Simulation summary

formula	symmetry	theory	long-wavelength refractive index	optical dielectric constant	n(589 nm)	direct absorption onset at α = 1 μm⁻¹ [eV]	calculated absorption threshold measured from the band-gap energy [eV]	direct absorption onset at α = 10 μm⁻¹ [eV]
SeI2	Fd-3m	r2SCAN+rVV10 shifted to the HSE06 gap	2.28	5.20	3.09	1.71	1.23	1.87